Simulation summary

| Compound | Theory | Density of states within about 0.2 eV of the Fermi level [states/eV per atom] | Mean Fermi velocity [10⁵ m/s] | Drude plasma energy (mean over directions) [eV] | Resistivity times mean free path, ρλ (mean over directions) [10⁻¹⁶ Ω m²] | observed |
|---|---|---|---|---|---|---|
| Pd | GGA-PBE | 2.230 | 2.754 | 7.024 | 4.360 | plasma energy 6.5 eV (crystalline, Drude fit) |